Crystal	Theory	Ec(second layer) - Ec(first layer) [eV]	Ev(first layer) - Ev(second layer) [eV]	Theoretical bandgap of the first layer [eV]	Theoretical bandgap of the second layer [eV]
interface of InAlAs (62.5% In) with InP, coherently strained to (110)-oriented InP	HSE06 + SOC	-0.075	0.297	1.162	1.384